DFT results

formula	space group	case	method	remark	result
monoclinic Sr₂Zr₃O₈	C2/m	oxygen-site vacancy, Wyckoff site 4i, x = 0.4, y = 0, z = 0.55	DD-RSH-CAM	further charges may be stable	transition level ε(+2/+1) measured from the VBM 4.60 eV; transition level ε(+2/+1) measured down from the CBM 2.59 eV; transition level ε(+1/0) measured from the VBM 5.51 eV; transition level ε(+1/0) measured down from the CBM 1.68 eV
PdB2O4	I-42d	Ge on B's site, site 8d at 1.0 0.25 0.12	r2SCAN with HSE06 band edges	further charges may be stable	transition level ε(+1/0) measured from the VBM 1.97 eV; transition level ε(+1/0) measured down from the CBM 0.95 eV
KAgHfTe2Se	P21/m	Sr on Ag's site	r2SCAN+rVV10 with HSE06 band edges	-	transition level ε(+1/0) measured from the VBM 0.59 eV; transition level ε(+1/0) measured down from the CBM 0.03 eV
monoclinic Ga₂O₃	-	lithium-on-gallium substitution neighboring a beryllium-on-gallium substitution	PBE0	the host may rearrange around Be_Ga–Li_Ga(+2); the host may rearrange around Be_Ga–Li_Ga(+1)	transition level ε(+2/+1) measured from the VBM 0.85 eV
P2TeS6	R3	interstitial H	r2SCAN+rVV10 with HSE06 band edges	further charges may be stable	transition level ε(+1/-1) measured from the VBM 1.13 eV; transition level ε(+1/-1) measured down from the CBM 0.86 eV
rhombohedral CdZnTe₂	R3m	tellurium-site vacancy, 3a (0, 0, 0.62)	hybrid DFT (HSE06)	-	transition level ε(+2/0) measured from the VBM 0.54 eV; transition level ε(+2/0) measured down from the CBM 1.15 eV; transition level ε(0/-2) measured from the VBM 1.67 eV; transition level ε(0/-2) measured down from the CBM 0.01 eV
CsHoCdTe3	Cmcm	Cs vacancy	DD-RSH-CAM	4f levels left out	transition level ε(0/-1) measured from the VBM 0.05 eV; transition level ε(0/-1) measured down from the CBM 2.50 eV
LiGaW2O8	P2/c	interstitial H	hybrid DFT (HSE06)	further charges may be stable	transition level ε(+1/0) measured from the VBM 3.95 eV; transition level ε(+1/0) measured down from the CBM 0.73 eV
diamond cubic Si	-	substitutional phosphorus impurity neighboring a substitutional bismuth impurity	DFT (r2SCAN)	-	transition level ε(+2/+1) measured from the VBM 0.28 eV; transition level ε(+1/0) measured from the VBM 0.45 eV
kyanite-type Al2GeO5	P-1	O vacancy, site 2i at 0.25 0.51 0.73	hybrid DFT (HSE06)	further charges may be stable	transition level ε(+2/0) measured from the VBM 2.65 eV; transition level ε(+2/0) measured down from the CBM 3.38 eV
rhombohedral MgCdO₂	R3m	nickel-on-magnesium substitution	r2SCAN with HSE06 band edges	further charges may be stable	transition level ε(+1/0) measured from the VBM 1.28 eV
monoclinic Zn₂Sn₂AsP₃	C2	arsenic-site vacancy	DD-RSH-CAM	-	transition level ε(+1/0) measured from the VBM 0.67 eV; transition level ε(+1/0) measured down from the CBM 0.80 eV; transition level ε(0/-1) measured from the VBM 0.93 eV; transition level ε(0/-1) measured down from the CBM 0.54 eV
orthorhombic BaAgScS₃	Pnma	hydrogen in an interstitial position	r2SCAN with HSE06 band edges	-	transition level ε(+1/-1) measured from the VBM 1.39 eV; transition level ε(+1/-1) measured down from the CBM 0.49 eV
orthorhombic perovskite YGaO₃	-	interstitial oxygen	hybrid DFT (HSE06)	-	transition level ε(+1/0) measured from the VBM 0.89 eV; transition level ε(+1/0) measured down from the CBM 4.92 eV; transition level ε(0/-2) measured from the VBM 3.54 eV; transition level ε(0/-2) measured down from the CBM 2.28 eV
orthorhombic HgCd₂Te₂Se	Cmc2₁	nitrogen-on-selenium substitution	r2SCAN+rVV10 with HSE06 band edges	-	transition level ε(0/-1) measured from the VBM 0.03 eV; transition level ε(0/-1) measured down from the CBM 0.98 eV
Si2N2O	Cmc21	N vacancy	hybrid DFT (HSE06)	v_N can rearrange into a lower defect	transition level ε(-1/-2) measured from the VBM 6.16 eV; transition level ε(-1/-2) measured down from the CBM 0.45 eV